PET-OMat-S (machine-learned potential) gives rhombohedral GdYSb<sub>2</sub> in R-3m, rhombohedral a unit cell volume (hexagonal axes, Z = 3) of 364.7 Å³ and a volume per atom of 30.39 Å³. SOGGA predicts that tetragonal Au<sub>2</sub>CdZn in P4/mmm, tetragonal has a unit cell volume (4 atoms) of 66.20 Å³. PBE+D3(BJ) gives rhombohedral ZnGeBr<sub>6</sub> in R3, rhombohedral a unit cell volume (hexagonal axes, Z = 3) of 663.1 Å³ and a volume per atom of 27.63 Å³. PBEsol predicts that tetragonal Sn<sub>2</sub>AsSe in P4/mmm, tetragonal has a unit cell volume (Z = 1) of 98.76 Å³. LDA gives orthorhombic Ru<sub>2</sub>Ge<sub>3</sub> in Pbcn, orthorhombic a unit cell volume of 586.8 Å³ and a number of atoms in the cell of 40. PET-MAD-S 1.6 (machine-learned potential) gives tetragonal CaLa<sub>2</sub>Zn in P4mm, tetragonal a unit cell volume of 126.9 Å³, a number of atoms in the cell of 4 and a volume per atom of 31.72 Å³. vdW-DF2 predicts that monoclinic HfZrS<sub>3</sub>Te in Cm, monoclinic has a unit cell volume of 333.6 Å³ and a number of formula units Z of 2. PBEsol predicts that rhombohedral YRu<sub>2</sub>NiGa<sub>4</sub> in R-3m, rhombohedral has a unit cell volume (hexagonal axes, 24 atoms) of 373.0 Å³. r²SCAN+U+rVV10 predicts that AuCrF7 in P-1 has a unit cell volume of 244.1 Å³ and a number of formula units Z of 2. r2SCAN predicts that rhombohedral CdGa<sub>4</sub>Bi<sub>4</sub>Te in R3m, rhombohedral has a unit cell volume (hexagonal axes, Z = 3) of 980.5 Å³. MACE-MPA-0 (machine-learned potential) predicts that Hf2Cd in I4/mmm has a unit cell volume of 132.8 Å³, a number of atoms in the cell of 6 and a volume per atom of 22.13 Å³. r²SCAN+rVV10 predicts that tetragonal CaHfAu<sub>2</sub> in P4/mmm, tetragonal has a unit cell volume of 85.10 Å³ and a number of atoms in the cell of 4. r²SCAN+D3(BJ) predicts that orthorhombic ScV<sub>3</sub>O<sub>4</sub>Br<sub>4</sub> in Fmm2, orthorhombic has a unit cell volume (48 atoms) of 887.1 Å³. LDA predicts that tetragonal LaAuZnGa<sub>2</sub> in I-4m2, tetragonal has a unit cell volume (10 atoms) of 191.9 Å³ and a volume per atom of 19.19 Å³. r²SCAN+rVV10 predicts that orthorhombic AlSbO<sub>4</sub> in P2<sub>1</sub>2<sub>1</sub>2, orthorhombic has a unit cell volume (12 atoms) of 120.0 Å³. rVV10 predicts that monoclinic Hf<sub>4</sub>Se<sub>5</sub>S<sub>3</sub> in Pm, monoclinic has a unit cell volume of 300.4 Å³ and a number of atoms in the cell of 12. r2SCAN predicts that tetragonal Rh<sub>2</sub>Cu in I4/mmm, tetragonal has a unit cell volume of 78.75 Å³ and a number of atoms in the cell of 6. PBEsol predicts that AlCu6 in C2/m has a unit cell volume (Z = 2) of 164.4 Å³. r2SCAN predicts that monoclinic AgZnF<sub>5</sub> in C2/c, monoclinic has a unit cell volume of 382.8 Å³, a number of formula units Z of 4 and a volume per atom of 13.67 Å³. SevenNet-l3i5 (machine-learned potential) gives GaAl3As3Sb in Cm a unit cell volume (16 atoms) of 403.3 Å³. r2SCAN gives rhombohedral Sc<sub>3</sub>NbCo<sub>8</sub> in R3m, rhombohedral a unit cell volume (hexagonal axes) of 482.8 Å³ and a number of atoms in the cell of 36. BLYP gives tetragonal TiPtCu<sub>2</sub> in P4/mmm, tetragonal a unit cell volume of 59.54 Å³ and a number of formula units Z of 1. r2SCAN gives VMn2Pd5 in Pbam a unit cell volume (16 atoms) of 236.0 Å³. SevenNet-l3i5 (machine-learned potential) predicts that monoclinic Pt<sub>6</sub>Zn<sub>2</sub>PbSb<sub>3</sub> in Pm, monoclinic has a unit cell volume (Z = 1) of 244.9 Å³ and a volume per atom of 20.41 Å³. PET-OMat-S (machine-learned potential) gives BaMg2Bi2 in P-3m1 a unit cell volume of 175.8 Å³, a number of atoms in the cell of 5 and a volume per atom of 35.15 Å³. optB88-vdW gives orthorhombic RuAuAg<sub>2</sub> in Pmm2, orthorhombic a unit cell volume (4 atoms) of 67.07 Å³ and a volume per atom of 16.77 Å³. r2SCAN predicts that tetragonal W<sub>3</sub>ReGa in P4/nmm, tetragonal has a unit cell volume (Z = 2) of 152.9 Å³. r²SCAN+U gives UTl3Cl6 in P21/c a unit cell volume of 668.2 Å³ and a number of atoms in the cell of 20. r²SCAN+rVV10 predicts that monoclinic Cu<sub>2</sub>HgSn<sub>2</sub>O<sub>4</sub> in Pm, monoclinic has a unit cell volume (72 atoms) of 959.0 Å³. r²SCAN+rVV10 predicts that triclinic Ge<sub>5</sub>O<sub>8</sub>(OH)<sub>4</sub> in P-1, triclinic has a unit cell volume (21 atoms) of 173.5 Å³. revPBE+D3 gives sillenite-type Bi<sub>12</sub>SiO<sub>20</sub> a unit cell volume (66 atoms) of 1032 Å³. PBE predicts that Pt3Zn3AlSn in Amm2 has a unit cell volume of 255.8 Å³ and a number of atoms in the cell of 16.